Computed values

We ran LDA (VWN)+U on trigonal CoCl2 (cobalt chloride) (P-3m1) (remark: other calculations of this phase find no net moment) and found that its total spin moment is 3.0 μB per formula unit.
When MgGa10O16 (R3m) is calculated with r2SCAN, the magnetic moment per formula unit is 0.00 μB.
When EuTa2S6 (Pbcn) is calculated with r2SCAN, the net moment is 7.00 μB/formula unit.
We ran r2SCAN on monoclinic WON (P2_1/c) and found that its total spin moment is 0.00 μB/formula unit.
We ran HSE06 on tetragonal HgF2 (mercury fluoride) (P4_2/mnm) and found that its magnetic moment per formula unit is 0.00 μB.
When triclinic Ru-Co-Ag compound Ru3Co4Ag (P1) is calculated with PBEsol (remark: another spin order may be lower), the total spin moment is 6.15 μB per formula unit.
We ran PBEsol+SOC on tetragonal Mn2Ta2CSi2 (I4/mmm) (remark: another spin order may be lower) and found that its total spin moment is 1.31 μB per formula unit.
When tetragonal LaCoPbN (lanthanum cobalt lead nitride) (P4/nmm) is calculated with N12, the M_tot per f.u. is 0.39 μB.
When rhombohedral BaAlBO4 (R3) is calculated with r2SCAN, the net moment per formula unit is 0.00 μB.
We ran r2SCAN+U on RaV2O5 (Pmmn) and found that its M_tot is 0.00 μB per formula unit.
We ran r2SCAN on Ti4WBi2 (I4/mcm) (remark: the magnetic order is undecided) and found that its total magnetic moment per formula unit is 0.00 μB.
When orthorhombic Zn2AlAsSe2 (Imm2) is calculated with r2SCAN, the total magnetic moment is 0.00 μB per formula unit.
We ran r2SCAN+rVV10 on BiVSe4 (P3m1) (remark: another spin order may be lower) and found that its magnetic moment is 1.10 μB/formula unit.
We ran r2SCAN on rhombohedral ZnSn(BO3)2 (R-3) and found that its M_tot per f.u. is 0.00 μB.
When BaAlF5 (P21/c) is calculated with r2SCAN, the M_tot per f.u. is 0.00 μB.
We ran r2SCAN+rVV10 on trigonal Bi4As2S3 (P3m1) and found that its total magnetic moment per formula unit is 0.00 μB.
When orthorhombic Sr2GeO4 (Fddd) is calculated with r2SCAN, the net magnetic moment is 0.00 μB/formula unit.
We ran r2SCAN+rVV10 on tetragonal Na2PdI4 (sodium palladium iodide) (P4/mmm) and found that its magnetic moment is 0.00 μB/formula unit.
When monoclinic FePS3 (C2/m) is calculated with vdW-DF2 (remark: in its own antiferromagnetic order), the net moment is 0.00 μB/formula unit.
When hexagonal Fe2As (iron arsenide) (P-62m) is calculated with PBE, the total magnetic moment is 3.11 μB per formula unit.
When tetragonal TlBa8Ag7Te8F8 (I-4m2) is calculated with r2SCAN+rVV10, the magnetic moment is 0.00 μB/formula unit.
When rhombohedral KCu4As2 (potassium copper arsenide) (R-3m) is calculated with r2SCAN, the magnetic moment per formula unit is 0.00 μB.
We ran r2SCAN on hexagonal Zr2CuN (zirconium copper nitride) (P6_3/mmc) and found that its M_tot per f.u. is 0.00 μB.
We ran r2SCAN+U on tetragonal Mg7SnMo16O32 (magnesium tin molybdenum oxide) (I-42m) and found that its total magnetic moment is 0.00 μB per formula unit.
When orthorhombic La2Mo3O12 (lanthanum molybdenum oxide) (C222) is calculated with PBE, the net magnetic moment is 0.00 μB per formula unit.
We ran r2SCAN+rVV10 on trigonal Sb2O3 (P-3m1) and found that its total magnetic moment per formula unit is 0.00 μB.
When orthorhombic HfGeS3 (Pnma) is calculated with r2SCAN+rVV10, the net magnetic moment is 0.00 μB per formula unit.
We ran PBE+D3(BJ) on hexagonal MoAsF (P-6m2) and found that its M_tot is 0.36 μB per formula unit.
When orthorhombic VCoP (vanadium cobalt phosphide) (Pnma) is calculated with r2SCAN, the total spin moment is 0.00 μB/formula unit.
We ran r2SCANh on rhombohedral Tl2MoO4 (thallium molybdenum oxide) (R3) and found that its M_tot is 0.00 μB per formula unit.
We ran r2SCAN+rVV10 on tetragonal UMn4P2 (uranium manganese phosphide) (P4_2/mnm) and found that its total spin moment per formula unit is 0.00 μB.
We ran HSE06 on orthorhombic Ca3PbSe4 (calcium lead selenide) (Pmmm) and found that its magnetic moment is 0.00 μB/formula unit.